Computed values

At the HSE06 hybrid DFT level, MnPS3 in C2/m shows a computed band gap E_g of 2.94 eV. In experiments on MnPS3 (C2/m), the band gap is 3.0 eV (monoclinic).
According to HSE06+D3(BJ), SbOF in P21 has a computed band gap E_g of 4.28 eV.
According to HSEsol, ordered MgTe0.8Se0.2 in I-4m2 has a computed band gap E_g of 3.03 eV.
At the DD-RSH-CAM level, CdHgZn2Te2Se2 in Cm shows a computed band gap E_g of 1.27 eV.
At the HSEsol level, Pb3GeS3Se in Pmmm (on the lattice of SnPb3S3Se) shows a computed band gap E_g of 0.30 eV.
At the r2SCAN+rVV10 level, NpBrClF in R3m shows a computed band gap E_g of 1.91 eV.
At the HSEsol+SOC level, LaTiNi2Ge2 in P-3m1 shows a computed band gap E_g of 0.00 eV.
At the r2SCAN meta-GGA level, Ca2Ni4SnGe3 in P-4m2 shows a computed band gap E_g of 0.00 eV.
At the DFT (PBEsol) level, the Ca2Ni (001) surface in Cmcm (7.9 Å film) shows a computed band gap E_g of 0.00 eV.
At the r2SCAN meta-GGA level, Sr2Ga6O11 in Pnnm shows a computed band gap E_g of 3.46 eV.
At the HSE06 hybrid DFT level, the (100) surface of Pb5S2Se3 in Immm (8.5 Å film) shows a computed band gap E_g of 1.72 eV.
At the HSE06 hybrid DFT level, BaSrYSbO6 in P222 shows a computed band gap E_g of 5.61 eV.
At the DFT-LDA level, ZnSc2GeO6 in P-3m1 shows a computed band gap E_g of 0.00 eV.
At the revPBE0 level, MgLu2GeO6 in R3 (-1.2% biaxial strain in the (0001) plane) shows a computed band gap E_g of 6.96 eV.
According to HSE06 hybrid DFT, GeH2At2 in C2/m has a computed band gap E_g of 2.08 eV.
At the r2SCANh level, Mg3ZnSe2Te2 in Pmm2 shows a computed band gap E_g of 2.65 eV.
At the GW (G0W0 from r2SCAN) level, FeScF6 in R-3 shows a computed band gap E_g of 6.59 eV.
At the r2SCAN meta-GGA level, Li5US5 in C2/m shows a computed band gap E_g of 1.39 eV.
According to r2SCAN+rVV10, KCrGeSe3 in P21/m has a computed band gap E_g of 0.70 eV.
At the r2SCAN meta-GGA level, AgCuCdSnSe4 in C2 shows a computed band gap E_g of 0.00 eV.
According to r2SCAN meta-GGA, clinoatacamite (Cu2(OH)3Cl) has a computed band gap E_g of 1.20 eV.
At the HSE06 hybrid DFT level, Ca6Cu3N5 in P42mc shows a computed band gap E_g of 1.95 eV.
According to DFT (PBEsol), La3In3Si in Imm2 has a computed band gap E_g of 0.00 eV.
At the r2SCAN meta-GGA level, Ta3Mo3C in P4/nmm shows a computed band gap E_g of 0.00 eV.